Simulation summary

Formula  Space group  Theory  Result
RhPtGa4  P4/mmm  r2SCAN  interband part of Im ε(ω) at a photon energy of 3 eV 8.7; interband part of Im ε(ω) at a photon energy of 5 eV 4.1
Y2Ga3  Fdd2, no. 43  r2SCAN  interband part of Im ε(ω) at a photon energy of 0.5 eV 67; interband part of Im ε(ω) at a photon energy of 0.75 eV 34; interband part of Im ε(ω) at a photon energy of 1 eV 32; interband part of Im ε(ω) at a photon energy of 1.25 eV 30; interband part of Im ε(ω) at a photon energy of 1.5 eV 29; interband part of Im ε(ω) at a photon energy of 2 eV 21
La2RuPt3Al4  P-4m2, no. 115  r2SCAN  interband part of Im ε(ω) at a photon energy of 0.5 eV 52; interband part of Im ε(ω) at a photon energy of 0.75 eV 45; interband part of Im ε(ω) at a photon energy of 1 eV 37; interband part of Im ε(ω) at a photon energy of 1.25 eV 28; interband part of Im ε(ω) at a photon energy of 1.5 eV 23; interband part of Im ε(ω) at a photon energy of 2 eV 18
EuPdCd  Pnma, no. 62  r2SCAN  interband part of Im ε(ω) at a photon energy of 0.5 eV 65; interband part of Im ε(ω) at a photon energy of 0.75 eV 52; interband part of Im ε(ω) at a photon energy of 1 eV 36; interband part of Im ε(ω) at a photon energy of 1.25 eV 23; interband part of Im ε(ω) at a photon energy of 1.5 eV 20; interband part of Im ε(ω) at a photon energy of 2 eV 13
LaY2S3  P-3m1  r2SCAN  interband part of Im ε(ω) at a photon energy of 0.5 eV 29; interband part of Im ε(ω) at a photon energy of 0.75 eV 7.6; interband part of Im ε(ω) at a photon energy of 1 eV 3.5; interband part of Im ε(ω) at a photon energy of 1.25 eV 2.2; interband part of Im ε(ω) at a photon energy of 1.5 eV 1.8; interband part of Im ε(ω) at a photon energy of 2 eV 1.7
Hf2ZrCu4Si4  Immm, no. 71  r2SCAN  interband part of Im ε(ω) at a photon energy of 0.5 eV 39; interband part of Im ε(ω) at a photon energy of 0.75 eV 23; interband part of Im ε(ω) at a photon energy of 1 eV 20; interband part of Im ε(ω) at a photon energy of 1.25 eV 20; interband part of Im ε(ω) at a photon energy of 1.5 eV 17; interband part of Im ε(ω) at a photon energy of 2 eV 19
PaP2  P4/nmm  r2SCAN  interband part of Im ε(ω) at a photon energy of 3 eV 16; interband part of Im ε(ω) at a photon energy of 5 eV 9.2
YScRh  P21/m  r2SCAN  interband part of Im ε(ω) at a photon energy of 0.5 eV 55; interband part of Im ε(ω) at a photon energy of 0.75 eV 25; interband part of Im ε(ω) at a photon energy of 1 eV 22; interband part of Im ε(ω) at a photon energy of 1.25 eV 26; interband part of Im ε(ω) at a photon energy of 1.5 eV 25; interband part of Im ε(ω) at a photon energy of 2 eV 13
YFeGe  I4/mmm, no. 139  r2SCAN  interband part of Im ε(ω) at a photon energy of 3 eV 11; interband part of Im ε(ω) at a photon energy of 5 eV 8.5
Sc2RuSn2  C2/m, no. 12  r2SCAN  interband part of Im ε(ω) at a photon energy of 3 eV 13; interband part of Im ε(ω) at a photon energy of 5 eV 8.6
Fe4CoAl  P4/mmm, no. 123  r2SCAN  interband part of Im ε(ω) at a photon energy of 0.5 eV 70; interband part of Im ε(ω) at a photon energy of 0.75 eV 46; interband part of Im ε(ω) at a photon energy of 1 eV 27; interband part of Im ε(ω) at a photon energy of 1.25 eV 25; interband part of Im ε(ω) at a photon energy of 1.5 eV 24; interband part of Im ε(ω) at a photon energy of 2 eV 18
Li4LaCu3F12  Im-3  r²SCAN+U  interband part of Im ε(ω) at a photon energy of 0.5 eV 0.00; interband part of Im ε(ω) at a photon energy of 0.75 eV 0.00; interband part of Im ε(ω) at a photon energy of 1 eV 0.00; interband part of Im ε(ω) at a photon energy of 1.25 eV 0.00; interband part of Im ε(ω) at a photon energy of 1.5 eV 0.00; interband part of Im ε(ω) at a photon energy of 2 eV 0.00
La2Pd2In  Cmmm, no. 65  r2SCAN  interband part of Im ε(ω) at a photon energy of 3 eV 12; interband part of Im ε(ω) at a photon energy of 5 eV 7.4
LaPdAg  Pnma, no. 62  r2SCAN  interband part of Im ε(ω) at a photon energy of 3 eV 12; interband part of Im ε(ω) at a photon energy of 5 eV 7.7
Sc2Pt2In  P4/mbm, no. 127  r2SCAN  interband part of Im ε(ω) at a photon energy of 0.5 eV 88; interband part of Im ε(ω) at a photon energy of 0.75 eV 51; interband part of Im ε(ω) at a photon energy of 1 eV 43; interband part of Im ε(ω) at a photon energy of 1.25 eV 37; interband part of Im ε(ω) at a photon energy of 1.5 eV 26; interband part of Im ε(ω) at a photon energy of 2 eV 14
CaPdAl2  Cmcm  r2SCAN  interband part of Im ε(ω) at a photon energy of 3 eV 11; interband part of Im ε(ω) at a photon energy of 5 eV 4.0
RhAu3Zn7  Cmcm, no. 63  r2SCAN  interband part of Im ε(ω) at a photon energy of 0.5 eV 155; interband part of Im ε(ω) at a photon energy of 0.75 eV 70; interband part of Im ε(ω) at a photon energy of 1 eV 38; interband part of Im ε(ω) at a photon energy of 1.25 eV 27; interband part of Im ε(ω) at a photon energy of 1.5 eV 21; interband part of Im ε(ω) at a photon energy of 2 eV 14
BaCo2GeP  I4mm  r2SCAN  interband part of Im ε(ω) at a photon energy of 3 eV 9.8; interband part of Im ε(ω) at a photon energy of 5 eV 6.1
NaTl (sodium thallide)  P6_3/mmc, no. 194  r2SCAN  interband part of Im ε(ω) at a photon energy of 0.5 eV 22; interband part of Im ε(ω) at a photon energy of 0.75 eV 28; interband part of Im ε(ω) at a photon energy of 1 eV 42; interband part of Im ε(ω) at a photon energy of 1.25 eV 62; interband part of Im ε(ω) at a photon energy of 1.5 eV 46; interband part of Im ε(ω) at a photon energy of 2 eV 16
Rb3Mn4F12  Im-3m, no. 229  r²SCAN+U  interband part of Im ε(ω) at a photon energy of 3 eV 0.00; interband part of Im ε(ω) at a photon energy of 5 eV 0.00
Ca3Pd2Au2  C2/m  r2SCAN  interband part of Im ε(ω) at a photon energy of 3 eV 5.9; interband part of Im ε(ω) at a photon energy of 5 eV 6.4
Ag2AlSn  P4/mmm, no. 123  r2SCAN  interband part of Im ε(ω) at a photon energy of 0.5 eV 33; interband part of Im ε(ω) at a photon energy of 0.75 eV 38; interband part of Im ε(ω) at a photon energy of 1 eV 50; interband part of Im ε(ω) at a photon energy of 1.25 eV 48; interband part of Im ε(ω) at a photon energy of 1.5 eV 44; interband part of Im ε(ω) at a photon energy of 2 eV 25
Sr3Ag4Ge2  C2/m, no. 12  r2SCAN  interband part of Im ε(ω) at a photon energy of 3 eV 4.5; interband part of Im ε(ω) at a photon energy of 5 eV 4.1
ordered Y3Mg0.5Zn0.5  I4/mmm, no. 139  r2SCAN  interband part of Im ε(ω) at a photon energy of 0.5 eV 51; interband part of Im ε(ω) at a photon energy of 0.75 eV 32; interband part of Im ε(ω) at a photon energy of 1 eV 28; interband part of Im ε(ω) at a photon energy of 1.25 eV 26; interband part of Im ε(ω) at a photon energy of 1.5 eV 22; interband part of Im ε(ω) at a photon energy of 2 eV 14
Ho2ReC2  Pnma, no. 62  r2SCAN  interband part of Im ε(ω) at a photon energy of 0.5 eV 25; interband part of Im ε(ω) at a photon energy of 0.75 eV 20; interband part of Im ε(ω) at a photon energy of 1 eV 16; interband part of Im ε(ω) at a photon energy of 1.25 eV 15; interband part of Im ε(ω) at a photon energy of 1.5 eV 19; interband part of Im ε(ω) at a photon energy of 2 eV 14
Y3Mg3PdAg2  P-62m  r2SCAN  interband part of Im ε(ω) at a photon energy of 3 eV 7.3; interband part of Im ε(ω) at a photon energy of 5 eV 5.4
Th4Pt3Au  Imm2, no. 44  r2SCAN  interband part of Im ε(ω) at a photon energy of 0.5 eV 77; interband part of Im ε(ω) at a photon energy of 0.75 eV 43; interband part of Im ε(ω) at a photon energy of 1 eV 35; interband part of Im ε(ω) at a photon energy of 1.25 eV 28; interband part of Im ε(ω) at a photon energy of 1.5 eV 23; interband part of Im ε(ω) at a photon energy of 2 eV 15
Cr4InGeN2  P-6m2, no. 187  r2SCAN  interband part of Im ε(ω) at a photon energy of 3 eV 16; interband part of Im ε(ω) at a photon energy of 5 eV 9.5
Ni2Zn3Si  Fd-3m, no. 227  r2SCAN  interband part of Im ε(ω) at a photon energy of 3 eV 15; interband part of Im ε(ω) at a photon energy of 5 eV 8.6
Y4Rh2In5  P2/m, no. 10  r2SCAN  interband part of Im ε(ω) at a photon energy of 0.5 eV 95; interband part of Im ε(ω) at a photon energy of 0.75 eV 56; interband part of Im ε(ω) at a photon energy of 1 eV 40; interband part of Im ε(ω) at a photon energy of 1.25 eV 30; interband part of Im ε(ω) at a photon energy of 1.5 eV 24; interband part of Im ε(ω) at a photon energy of 2 eV 14
Sc2GaAl2  P4/mbm, no. 127  r2SCAN  interband part of Im ε(ω) at a photon energy of 3 eV 12; interband part of Im ε(ω) at a photon energy of 5 eV 9.5
Zr4Cu3P8  P-4m2, no. 115  r2SCAN  interband part of Im ε(ω) at a photon energy of 0.5 eV 31; interband part of Im ε(ω) at a photon energy of 0.75 eV 21; interband part of Im ε(ω) at a photon energy of 1 eV 20; interband part of Im ε(ω) at a photon energy of 1.25 eV 21; interband part of Im ε(ω) at a photon energy of 1.5 eV 24; interband part of Im ε(ω) at a photon energy of 2 eV 21